amorphous AlSrHfOx (Al:Sr:Hf = 45:33:22) / r²SCAN (remark: a learned potential made the glass) / static relative permittivity: 11.617